DFT results

Within GGA-PBE, Au1 I1 P2 (Pmma) is found to have a cell volume V (Z = 2) of 207.6 Å³ and a volume per atom of 25.95 Å³. Within r²SCAN, Bi1 C2 Cs2 O6 (C2/m) is found to have a volume of the unit cell (Z = 2) of 425.9 Å³. F3 Li2 Na1 (Immm) was studied in GGA-PBEsol, where its unit cell volume (12 atoms) equals 115.4 Å³ and its volume per atom equals 9.617 Å³. SrCaVO4 (I4mm) was studied in PET-OMat-S (machine-learned potential), where its cell volume (14 atoms) equals 185.0 Å³.